First-principles data

* NbWS3Se (P21/m), sheet, 2 layers: r2SCAN+rVV10+SOC calculated band-gap energy 0.00 eV
* Rh$_{3}$TiHf$_{4}$ (Pmmm): r²SCAN calculated band-gap energy 0.00 eV